Q: What does r²SCAN give for La2HfO5 in Pnma, No. 62?
A: The unit-cell volume is 524.5 Å³ and the number of formula units Z is 4.

Task: estimate the GGA-PBEsol result for AgCoF4 in Cmmm, No. 65.
Answer: unit-cell volume 159.5 Å³ and number of formula units Z 2

Q: What does GGA-PBE give for TaGa2 in P6/mmm, No. 191?
A: The unit-cell volume (3 atoms) is 49.01 Å³.

Task: estimate the HSE06 result for CdAlAsSe in R3m, No. 160.
Answer: unit-cell volume (hexagonal axes, 12 atoms) 305.9 Å³ and volume per atom 25.49 Å³

Q: What does GGA-PBEsol give for TaMoN2 in P-6m2?
A: The unit-cell volume (Z = 1) is 41.08 Å³.

Q: What does rSCAN give for CdZn3O4 in P-4m2, No. 115?
A: The unit-cell volume (8 atoms) is 102.7 Å³.

Q: What does r2SCAN+D3(BJ) give for Ru4ZrGe3 in Im-3m, No. 229?
A: The unit-cell volume (16 atoms) is 227.2 Å³ and the volume per atom is 14.20 Å³.

Task: estimate the PBE+D3(BJ) result for LuNbSe6 in Pm, No. 6.
Answer: unit-cell volume 177.9 Å³, number of atoms in the cell 8 and volume per atom 22.24 Å³